Calculated properties

Mg2Pd3Cu (P-3m1) by DFT (r2SCAN) → average Bader volume per Mg atom 5.3 Å³, average Bader volume per Pd atom 21.5 Å³, average Bader volume per Cu atom 12.8 Å³
NaCuCl3 (P-1) by r²SCAN+U+rVV10 → average Bader volume per Na atom 9.2 Å³, average Bader volume per Cu atom 11.3 Å³, average Bader volume per Cl atom 30.1 Å³
SrZnOTe (Pnma) by DFT (r2SCAN) → average Bader volume per Sr atom 19.2 Å³, average Bader volume per Zn atom 14.0 Å³, average Bader volume per O atom 16.3 Å³, average Bader volume per Te atom 45.4 Å³
BaPd2S3 (P41212) by DFT (r2SCAN) → average Bader volume per Ba atom 28.5 Å³, average Bader volume per Pd atom 20.1 Å³, average Bader volume per S atom 24.9 Å³